Calculated properties

Formula  Space group  Case  Functional  Result
EuIr2P2  P3_221  at T = 300 K  r²SCAN  size of cubic forces relative to harmonic forces in per cent for classical thermal motion 16; percentage contribution of four-phonon processes to the scattering of heat-carrying phonons 4; 100 × κ_C/(κ_P + κ_C) 2
Ca2LaN4Ta  Pmn2_1  at T = 600 K  r²SCAN  size of cubic forces relative to harmonic forces in per cent for classical thermal motion 21; percentage contribution of four-phonon processes to the scattering of heat-carrying phonons 7; 100 × κ_C/(κ_P + κ_C) 7
Se2TbTl  R-3m  at T = 600 K  r²SCAN+rVV10  size of cubic forces relative to harmonic forces in per cent for classical thermal motion 30; percentage contribution of four-phonon processes to the scattering of heat-carrying phonons 29; 100 × κ_C/(κ_P + κ_C) 14
IrO6Pt2  C2/m  at T = 600 K  r²SCAN+rVV10  size of cubic forces relative to harmonic forces in per cent for classical thermal motion 17; percentage contribution of four-phonon processes to the scattering of heat-carrying phonons 11; 100 × κ_C/(κ_P + κ_C) 1
TaW3  Fm-3m  at 600 K  r²SCAN  size of cubic forces relative to harmonic forces in per cent for classical thermal motion 10; percentage contribution of four-phonon processes to the scattering of heat-carrying phonons 19; 100 × κ_C/(κ_P + κ_C) 0.00
Cl2CsI  R-3m  at T = 300 K  r²SCAN+rVV10  size of cubic forces relative to harmonic forces in per cent for classical thermal motion 26; percentage contribution of four-phonon processes to the scattering of heat-carrying phonons 29; 100 × κ_C/(κ_P + κ_C) 13
brownmillerite Ca2Cr2O5  -  at T = 600 K  r²SCAN+U  size of cubic forces relative to harmonic forces in per cent for classical thermal motion 22; percentage contribution of four-phonon processes to the scattering of heat-carrying phonons 21; 100 × κ_C/(κ_P + κ_C) 41
O2Sn  Pbcn  at T = 300 K  r²SCAN  size of cubic forces relative to harmonic forces in per cent for classical thermal motion 13; percentage contribution of four-phonon processes to the scattering of heat-carrying phonons 2; 100 × κ_C/(κ_P + κ_C) 3
Al2MgSe4  R-3m  at T = 600 K  r²SCAN+rVV10  size of cubic forces relative to harmonic forces in per cent for classical thermal motion 26; percentage contribution of four-phonon processes to the scattering of heat-carrying phonons 17; 100 × κ_C/(κ_P + κ_C) 2
B6ClK3O10  R3m  at T = 600 K  r²SCAN  size of cubic forces relative to harmonic forces in per cent for classical thermal motion 17; 100 × κ_C/(κ_P + κ_C) 47
FePtSb2Ti2  I-42d  at T = 600 K  r²SCAN  size of cubic forces relative to harmonic forces in per cent for classical thermal motion 19; percentage contribution of four-phonon processes to the scattering of heat-carrying phonons 6; 100 × κ_C/(κ_P + κ_C) 4
SSeW  P-3m1  at T = 300 K  r²SCAN+rVV10  size of cubic forces relative to harmonic forces in per cent for classical thermal motion 11; percentage contribution of four-phonon processes to the scattering of heat-carrying phonons 2; 100 × κ_C/(κ_P + κ_C) 0.00
O5Ta2  Pmmn  at T = 300 K  r²SCAN  size of cubic forces relative to harmonic forces in per cent for classical thermal motion 14; percentage contribution of four-phonon processes to the scattering of heat-carrying phonons 10; 100 × κ_C/(κ_P + κ_C) 5
Mg3MoO6  R-3  at T = 300 K  r²SCAN  size of cubic forces relative to harmonic forces in per cent for classical thermal motion 16; percentage contribution of four-phonon processes to the scattering of heat-carrying phonons 8; 100 × κ_C/(κ_P + κ_C) 28
Sr6Co(CN2)2N3  P21212  at 300 K  r²SCAN  size of cubic forces relative to harmonic forces in per cent for classical thermal motion 18
MoRb2S4  Pnma  at T = 300 K  r²SCAN+rVV10  size of cubic forces relative to harmonic forces in per cent for classical thermal motion 18; percentage contribution of four-phonon processes to the scattering of heat-carrying phonons 23; 100 × κ_C/(κ_P + κ_C) 33
Ca4GeSe5  I4  at 300 K  r²SCAN+rVV10  size of cubic forces relative to harmonic forces in per cent for classical thermal motion 20; percentage contribution of four-phonon processes to the scattering of heat-carrying phonons 21; 100 × κ_C/(κ_P + κ_C) 15
B2HO9P2Rb  P2_1/c  at T = 300 K  r²SCAN  size of cubic forces relative to harmonic forces in per cent for classical thermal motion 13
VCr2Ga  Ama2  at 600 K  r²SCAN  size of cubic forces relative to harmonic forces in per cent for classical thermal motion 19; percentage contribution of four-phonon processes to the scattering of heat-carrying phonons 14; 100 × κ_C/(κ_P + κ_C) 3
H6K2O6Sn  R-3  at T = 300 K  r²SCAN  size of cubic forces relative to harmonic forces in per cent for classical thermal motion 21
Co2F6Ni  P4_2/mnm  at T = 300 K  r²SCAN+U  size of cubic forces relative to harmonic forces in per cent for classical thermal motion 21; percentage contribution of four-phonon processes to the scattering of heat-carrying phonons 10; 100 × κ_C/(κ_P + κ_C) 7
BaBr6Th  Pmma  at T = 300 K  r²SCAN+rVV10  size of cubic forces relative to harmonic forces in per cent for classical thermal motion 18; percentage contribution of four-phonon processes to the scattering of heat-carrying phonons 6; 100 × κ_C/(κ_P + κ_C) 19
alpha-SSn  Pnma  at T = 300 K  r²SCAN+rVV10  size of cubic forces relative to harmonic forces in per cent for classical thermal motion 22; percentage contribution of four-phonon processes to the scattering of heat-carrying phonons 12; 100 × κ_C/(κ_P + κ_C) 5
olivine S4Tm2Zn  -  at T = 300 K  r²SCAN  size of cubic forces relative to harmonic forces in per cent for classical thermal motion 20; percentage contribution of four-phonon processes to the scattering of heat-carrying phonons 7; 100 × κ_C/(κ_P + κ_C) 4